First-principles data

| Formula | Space group | System | Method | Remark | Result | experiment |
|---|---|---|---|---|---|---|
| trigonal NpMnI₆ | P-31m | - | r²SCAN+U+rVV10 | - | electron effective mass in the ab plane 24 m₀; electron effective mass along c 3.9 m₀ | - |
| trigonal Al₂TbGe₂ | P-3m1 | - | r²SCAN | - | shear elastic modulus 41 GPa; Young's modulus 104 GPa | - |
| Nowotny–Juza lithium zinc arsenide | - | - | r²SCAN | - | highest thickness-shear piezoelectric coupling K² 6.0 %; maximum effective transverse piezoelectric stress constant of a clamped thin film 0.68 C/m2; largest energy harvesting figure of merit e_31,f²/ε 3.3 GPa | - |
| hexagonal In₄ScLa | P6/mmm | - | SevenNet-0 (machine-learned potential) | - | cell volume per atom 25.7 A^3/atom | - |
| orthorhombic Ga₂BN₃ | Imm2 | - | MACE-MPA-0 (machine-learned potential) | without LO-TO splitting | top zone-centre optical mode 843 cm^-1 | - |
| tetragonal Al₅GaSc₂ | P4/mmm | - | r²SCAN | - | enthalpy of formation -0.49 eV per atom | - |
| orthorhombic AtIBr₂ | Cmc2₁ | - | rVV10 | - | directionally averaged hole effective mass (harmonic mean) 1.326 m₀; Hill-averaged shear modulus G_H 5.75 GPa; Young's modulus E in the Hill approximation 15.03 GPa; Poisson's ratio from the Hill-averaged bulk and shear moduli 0.308 | - |
| monoclinic In₂ScLuN₄ | P2/m | - | HSE06 | - | theoretical direct band gap 3.173 eV | - |
| Co2Ni5Cu2 | C2/m | - | r²SCAN + spin-orbit coupling | - | spin part of the magnetisation 0.83 T | - |
| hexagonal NiLuP | P6₃/mmc | - | r²SCAN | - | volume-normalised absorption cross-section of a small spherical particle in water over 400–700 nm 21 μm²/μm³; volume-normalised absorption cross-section of a small spherical particle in water over 700–1350 nm 7.8 μm²/μm³ | - |
| olivine FePO4 | Pnma | - | r²SCAN+U shifted to the HSE06 gap | - | refractive index in the long-wavelength limit 1.85; high-frequency dielectric constant ε_∞ 3.43; refractive index at 589 nm 1.91; long-wavelength refractive-index anisotropy 0.060; birefringence Δn at 589 nm 0.069; constringence 19 | refractive index 1.91 (heterosite, at 589 nm, greatest principal value, natural mineral, may contain Mn) |
| C18H14FNO4 | P21 | - | r²SCAN+rVV10 | - | per-atom electron population of the occupied C(2p) states 2.7; mean energy of the filled carbon 2p states measured from the valence band edge -5.51 eV; per-atom electron population of the occupied H(1s) states 0.7; mean energy of the filled hydrogen 1s states measured from the valence band edge -5.98 eV; per-atom electron population of the occupied O(2p) states 4.4; mean energy of the filled oxygen 2p states measured from the valence band edge -4.57 eV | - |
| orthorhombic AlTbSr₂Se₅ | Cmc2₁ | terbium-on-strontium antisite, 4a site at (0, 0.12, 0.36) | HSE06 | further charges may be stable; 4f levels left out | (+1/0) defect level above the top of the valence band 2.42 eV; donor ionization energy (+1/0) 0.04 eV | - |
| orthorhombic AlRu₅Sc₆ | Immm | - | r²SCAN | - | reflectivity for light of wavelength 450 nm 41 %; reflectivity for light of wavelength 550 nm 44 %; reflectivity for light of wavelength 633 nm 46 %; reflectivity for light of wavelength 650 nm 46 % | - |
| orthorhombic Nd₂La₂O₄Se₃ | Amm2 | - | r²SCAN | - | hole effective mass along a 0.17 m₀; hole effective mass along b 2.0 m₀; effective mass of holes in the c direction 11 m₀ | - |
| double perovskite IrNd₂LiO₆ | - | - | r²SCAN | - | maximum phonon wavenumber 685 cm^-1; DOS-weighted average phonon frequency ω_av 330 cm^-1; θ_D (from mean phonon frequency) 632 K; largest frequency gap in the phonon band structure 47 cm^-1; energy of zero-point lattice vibrations 61.3 meV atom⁻¹; specific heat at constant volume at 298 K 0.338 J g⁻¹ K⁻¹ | - |